{"formula": "ZnGaF₅", "sg": "C2/c, no. 15", "xc": "r²SCAN", "conventional cell volume [Å³]": 332.9, "number of atoms in the cell": 28}
{"formula": "K₂CdSi", "sg": "Cmcm, no. 63", "xc": "SevenNet-0 (machine-learned potential)", "conventional cell volume [Å³]": 529.1, "number of formula units Z": 4}
{"formula": "ordered SnSe₀.₈S₀.₂", "sg": "I4/mmm, no. 139", "xc": "r2SCAN+rVV10", "conventional cell volume (20 atoms) [Å³]": 525.6}
{"formula": "Au₂As₂O₇", "sg": "Imm2, no. 44", "xc": "r²SCAN", "conventional cell volume (22 atoms) [Å³]": 363.2}
{"formula": "HfVSi", "sg": "Fmmm, no. 69", "xc": "MACE-MPA-0 (machine-learned potential)", "conventional cell volume [Å³]": 380.9, "number of formula units Z": 8, "volume per atom [Å³]": 15.87}
{"formula": "BaSr₃Au₄Pb₄", "sg": "C2/m, no. 12", "xc": "GGA-PBEsol", "conventional cell volume [Å³]": 669.3, "number of atoms in the cell": 24}
{"formula": "orthorhombic lutetium manganite", "xc": "r2SCAN+U", "conventional cell volume (Z = 4) [Å³]": 220.2}
{"formula": "YbFe₂O₄", "sg": "R3̄m, no. 166", "xc": "SOGGA11", "conventional cell volume (hexagonal axes, Z = 3) [Å³]": 258.6}
{"formula": "In₃Au₂CuSn₆", "sg": "P3̄m1, no. 164", "xc": "PET-OMat-S (machine-learned potential)", "conventional cell volume (Z = 1) [Å³]": 326.7}
{"formula": "IrCo₂PdGa₄", "sg": "R3̄m, no. 166", "xc": "HSE12s", "remark": "doubtful", "conventional cell volume (hexagonal axes) [Å³]": 330.5, "number of atoms in the cell": 24}
{"formula": "CeZrO₂S₂", "sg": "R3m, no. 160", "xc": "MACE-MPA-0+D3(BJ) (machine-learned potential)", "conventional cell volume (hexagonal axes) [Å³]": 329.4, "number of formula units Z": 3, "volume per atom [Å³]": 18.30}
{"formula": "NiCO3", "sg": "R-3c", "xc": "r²SCAN", "remark": "not the ground state", "conventional cell volume (hexagonal axes) [Å³]": 267.5, "number of atoms in the cell": 30, "volume per atom [Å³]": 8.915}
{"formula": "LaMg₂", "sg": "Fd3̄m, no. 227", "xc": "PET-OMAD-S (machine-learned potential)", "conventional cell volume (24 atoms) [Å³]": 655.5, "volume per atom [Å³]": 27.31}
{"formula": "ZrRhAgSn", "sg": "F4̄3m, no. 216", "xc": "GGA-PBEsol", "conventional cell volume (Z = 4) [Å³]": 283.9}
{"formula": "CaNi₅P₃", "sg": "Cmcm, no. 63", "xc": "r²SCAN", "conventional cell volume (Z = 4) [Å³]": 467.6}
{"formula": "ScNaS₂", "sg": "R3̄m, no. 166", "xc": "optB86b-vdW", "conventional cell volume (hexagonal axes, 12 atoms) [Å³]": 295.0}
{"formula": "TaNb₃Cr₄B₈", "sg": "Cm, no. 8", "xc": "MACE-MPA-0 (machine-learned potential)", "conventional cell volume [Å³]": 321.3, "number of formula units Z": 2}
{"formula": "GaAl₂As₂Sb", "sg": "P3m1, no. 156", "xc": "r²SCAN", "conventional cell volume [Å³]": 150.0, "number of formula units Z": 1}
{"formula": "LaPt2Ge2", "sg": "P21/c", "xc": "r²SCAN", "conventional cell volume [Å³]": 390.8, "number of atoms in the cell": 20}
{"formula": "Cd₅HgSe₂Te₄", "sg": "C2, no. 5", "xc": "GGA-PBEsol", "conventional cell volume [Å³]": 771.5, "number of formula units Z": 2}
{"formula": "Hf6Sb2As", "sg": "P-62m", "xc": "HSE", "conventional cell volume [Å³]": 187.8, "number of formula units Z": 1, "volume per atom [Å³]": 20.86}
{"formula": "Pb7S2Se3Te2", "sg": "R3m", "xc": "GGA-PBEsol", "conventional cell volume (hexagonal axes) [Å³]": 1567, "number of atoms in the cell": 42}
{"formula": "Al2GaP2As", "sg": "P3m1", "xc": "PBE+D3(BJ)", "conventional cell volume (Z = 1) [Å³]": 127.0}
{"formula": "Ga₂Y₃N₅", "sg": "C2/m, no. 12", "xc": "r²SCAN", "conventional cell volume [Å³]": 263.2, "number of formula units Z": 2, "volume per atom [Å³]": 13.16}